With dielectric-dependent PBE0, we obtain for GaN with an Al₀.₆Be₀.₄O₁.₃ overlayer (remark: a learned potential made the glass) a theoretical insulator bandgap Eg of 7.650 eV.

With dielectric-dependent PBE0, we obtain for GaN with a Sr₀.₁Mg₀.₉O overlayer (remark: a learned potential made the glass) a theoretical insulator bandgap Eg of 5.473 eV.